{"compound": "monoclinic CdSbP", "space_group": "#5", "system": "missing Sb atom, optimal growth conditions for forming the defect", "method": "r2SCAN+rVV10 with HSE06 band edges", "energy of formation for net charge +1 with the electron chemical potential at the VBM [eV]": 0.87, "energy of formation for net charge 0 with the electron chemical potential at the VBM [eV]": 1.58, "energy of formation for net charge -1 with the electron chemical potential at the VBM [eV]": 2.45}
{"compound": "MgBe2Te3", "space_group": "Cc", "system": "interstitial H, in the growth that favours it most", "method": "r2SCAN+rVV10 with HSE06 band edges", "energy of formation for net charge +1 with the electron chemical potential at the VBM [eV]": 1.07, "energy of formation for net charge -1 with the electron chemical potential at the VBM [eV]": 2.85}
{"compound": "tetragonal GaAlSb₂", "space_group": "#122", "system": "missing Ga atom, optimal growth conditions for forming the defect", "method": "r2SCAN+rVV10 with HSE06 band edges", "remark": "further charges may be stable", "energy of formation for net charge +1 with the electron chemical potential at the VBM [eV]": 2.64, "energy of formation for net charge -1 with the electron chemical potential at the VBM [eV]": 2.80, "energy of formation for net charge -2 with the electron chemical potential at the VBM [eV]": 3.21, "energy of formation for net charge -3 with the electron chemical potential at the VBM [eV]": 3.91}
{"compound": "AgInS2", "space_group": "Pna21", "system": "interstitial Ag, in the growth that favours it most", "method": "r2SCAN with HSE06 band edges", "energy of formation for net charge +1 with the electron chemical potential at the VBM [eV]": -0.18, "energy of formation for net charge 0 with the electron chemical potential at the VBM [eV]": 1.40}
{"compound": "sulvanite-type copper vanadium telluride", "system": "Cu interstitial, optimal growth conditions for forming the defect", "method": "r2SCAN+rVV10 with HSE06 band edges", "energy of formation for net charge +1 with the electron chemical potential at the VBM [eV]": 0.01, "energy of formation for net charge 0 with the electron chemical potential at the VBM [eV]": 0.71}
{"compound": "tetragonal AgCd₂InS₄", "space_group": "#121", "system": "Li atom occupying a Cd lattice site, optimal growth conditions for forming the defect", "method": "r2SCAN+rVV10 with HSE06 band edges", "energy of formation for net charge +1 with the electron chemical potential at the VBM [eV]": 1.52, "energy of formation for net charge 0 with the electron chemical potential at the VBM [eV]": 1.21, "energy of formation for net charge -1 with the electron chemical potential at the VBM [eV]": 1.31}
{"compound": "MgAl2S4", "space_group": "Pnma", "system": "Mg vacancy, in the growth that favours it most", "method": "r2SCAN with HSE06 band edges", "remark": "further charges may be stable", "energy of formation for net charge -2 with the electron chemical potential at the VBM [eV]": 4.97}
{"compound": "KDyS2", "space_group": "R-3m", "system": "Dy vacancy, in the growth that favours it most", "method": "r2SCAN+rVV10 with HSE06 band edges", "remark": "further charges may be stable", "energy of formation for net charge -3 with the electron chemical potential at the VBM [eV]": 7.47}
{"compound": "rhombohedral indium gallium zinc oxide", "space_group": "#160", "system": "Er atom occupying a Ga lattice site, optimal growth conditions for forming the defect", "method": "r2SCAN with HSE06 band edges", "energy of formation for net charge 0 with the electron chemical potential at the VBM [eV]": 1.05}
{"compound": "trigonal SrZn₂As₂", "space_group": "#164", "system": "As interstitial, optimal growth conditions for forming the defect", "method": "r2SCAN with HSE06 band edges", "remark": "further charges may be stable", "energy of formation for net charge +3 with the electron chemical potential at the VBM [eV]": 2.89, "energy of formation for net charge +2 with the electron chemical potential at the VBM [eV]": 2.81, "energy of formation for net charge +1 with the electron chemical potential at the VBM [eV]": 2.62, "energy of formation for net charge 0 with the electron chemical potential at the VBM [eV]": 3.24, "energy of formation for net charge -1 with the electron chemical potential at the VBM [eV]": 3.73, "energy of formation for net charge -2 with the electron chemical potential at the VBM [eV]": 5.73}
{"compound": "γ-tantalum oxynitride", "system": "C atom occupying a N lattice site, 4i site at (0.26, 0, 0.15), under the growth conditions most favorable for the defect", "method": "r2SCAN with HSE06 band edges", "remark": "further charges may be stable", "energy of formation for net charge +2 with the electron chemical potential at the VBM [eV]": 0.30, "energy of formation for net charge +1 with the electron chemical potential at the VBM [eV]": 2.14, "energy of formation for net charge 0 with the electron chemical potential at the VBM [eV]": 3.28, "energy of formation for net charge -1 with the electron chemical potential at the VBM [eV]": 4.46}
{"compound": "tetragonal Zn₂OS", "space_group": "#122", "system": "missing S atom, optimal growth conditions for forming the defect", "method": "r2SCAN with HSE06 band edges", "remark": "further charges may be stable", "energy of formation for net charge +2 with the electron chemical potential at the VBM [eV]": -2.10, "energy of formation for net charge +1 with the electron chemical potential at the VBM [eV]": 0.03, "energy of formation for net charge 0 with the electron chemical potential at the VBM [eV]": 1.65}
{"compound": "Be2C", "space_group": "Fm-3m", "system": "interstitial Cu, in the growth that favours it most", "method": "r2SCAN with HSE06 band edges", "energy of formation for net charge +1 with the electron chemical potential at the VBM [eV]": 5.52, "energy of formation for net charge 0 with the electron chemical potential at the VBM [eV]": 7.41}
{"compound": "Y2WO6", "space_group": "P212121", "system": "F on O's site, site 4a at 0.08 0.84 0.03, in the growth that favours it most", "method": "r2SCAN with HSE06 band edges", "energy of formation for net charge +1 with the electron chemical potential at the VBM [eV]": -3.18, "energy of formation for net charge 0 with the electron chemical potential at the VBM [eV]": 0.92, "energy of formation for net charge -1 with the electron chemical potential at the VBM [eV]": 6.68}
{"compound": "CaAl4S7", "space_group": "Pmn21", "system": "Mg on Al's site, site 4b at 0.25 0.84 0.73, in the growth that favours it most", "method": "r2SCAN with HSE06 band edges", "energy of formation for net charge +1 with the electron chemical potential at the VBM [eV]": 1.23, "energy of formation for net charge 0 with the electron chemical potential at the VBM [eV]": 1.52, "energy of formation for net charge -1 with the electron chemical potential at the VBM [eV]": 2.81}
{"compound": "monoclinic Y₅ScN₆", "space_group": "#12", "system": "Sm atom occupying an Y lattice site, 2a site (0, 0, 0), most favorable growth conditions for the defect", "method": "r2SCAN with HSE06 band edges", "energy of formation for net charge 0 with the electron chemical potential at the VBM [eV]": 0.24}